Pu3CaCs4O12 in No. 148; r²SCAN+U; unit-cell volume (hexagonal axes) 1028 Å³; number of atoms in the cell 60; volume per atom 17.14 Å³
Na2KPO2S2 in No. 5; DFT-r2SCAN; unit-cell volume 314.2 Å³; number of atoms in the cell 16
WCoP2 in No. 194; DFT-r2SCAN; unit-cell volume 104.5 Å³; number of atoms in the cell 8; volume per atom 13.07 Å³
Au2CaSi2 in No. 139; DFT-r2SCAN; unit-cell volume 188.5 Å³; number of formula units Z 2
Ba2Rb2AsSb in No. 99; PET-MAD-S 1.6 (machine-learned potential); unit-cell volume 283.9 Å³; number of formula units Z 1
SnPdNi2 in No. 225; DFT-r2SCAN; unit-cell volume (16 atoms) 219.8 Å³
In3GaN3As in No. 156; SCAN; unit-cell volume (Z = 1) 136.2 Å³
TaTi in No. 59; DFT-HSE06; unit-cell volume 141.5 Å³; number of formula units Z 4
AlFeRuTi in No. 119; DFT-PBEsol; unit-cell volume (Z = 2) 103.3 Å³
Sn4Cu2Ni in No. 12; DFT-PBEsol; unit-cell volume 260.2 Å³; number of formula units Z 2; volume per atom 18.58 Å³
Ga4Al2P5As in Pmm2; GFN1-xTB (tight binding); unit-cell volume 266.8 Å³; number of formula units Z 1
titanium tribromide (TiBr3) in No. 221; rev-vdW-DF2; unit-cell volume 132.8 Å³; number of formula units Z 1